Crystal  Symmetry  System  measured  Theory  Remark  E_vac − E_CBM [eV]
CdS  R3m  (10-14) surface plane, terminated by Cd over S, from the bulk band edges  CdS (P63mc): surface electron affinity = 4.5 eV  r2SCAN+rVV10  -  4.97
VOF  P41212  (001) surface plane, 9.1 Å film  -  HSE12  doubtful: this k-mesh is coarse for a metal  2.80
cubic perovskite CdRbF3  -  (100) surface plane, terminated by CdF2 over RbF, from the bulk band edges  -  HSE06  -  2.20
ScSb3Se4Te2  Cm  ultrathin sheet, 2 layers  -  r2SCAN  doubtful  5.61
Nd3ReO7  Cmcm  (001) surface, ending in half a plane of NdRe over 2 O, from the bulk band edges  -  r2SCAN  4f levels left out  3.30
arsenopyrite (FeAsS)  -  (100) surface plane, terminated by S over Fe, from the bulk band edges  -  r2SCAN  -  4.90
ZnGeAsP  I212121  (011) surface plane, terminated by half a plane of As over Zn, from the bulk band edges  -  r2SCAN  -  3.52
MoK2O3S  C2/m  (100) surface plane, terminated by K over O, from the bulk band edges  -  HSE06  -  0.68
MgBaO2  P4/nmm  (100) surface plane, 5.9 Å film  -  PBEsol  -  1.53
FeCu2SiS4  Pmn21  (010) surface plane, terminated by Cu2S2 over SiS, from the bulk band edges  -  r2SCAN  -  4.29
NASICON-type MnTi4P6O24  -  (01-12) surface plane, terminated by P over 2 O, from the bulk band edges  -  HSE06  -  6.26
LiHSeO3  P212121  (001) surface plane, terminated by O over H, from the bulk band edges  -  HSE06  -  1.42